Simulation summary

Crystal  Space group  Case  Theory  Remark  Result
YAuGa$_{4}$  Cmcm  -  r2SCAN meta-GGA  -  interband ε$_{2}$ at 0.5 eV 93; interband ε$_{2}$ at 0.75 eV 70; interband ε$_{2}$ at 1 eV 61; interband ε$_{2}$ at 1.25 eV 44; interband ε$_{2}$ at 1.5 eV 37; interband ε$_{2}$ at 2 eV 29
PtCu$_{5}$Au$_{4}$  P4/mmm  -  r2SCAN meta-GGA  -  C$_{abs}$/V of a small sphere in water (400–700 nm) 25 μm²/μm³; C$_{abs}$/V of a small sphere in water (700–1350 nm) 3.2 μm²/μm³
Tl$_{2}$HgSiSe$_{4}$  I$\bar{4}$2m  at 0.5 GPa  DFT (PBEsol)  without LO-TO splitting  top zone-centre optical mode 386 cm⁻¹
LaSb$_{5}$O$_{12}$  R$\bar{3}$m  F dopant on an O site, 18h position, fractional coordinates 0.12, 0.88, 0.13  r2SCAN with HSE06 band edges  -  emission FWHM at 300 K for hole capture in charge state -1 0.68 eV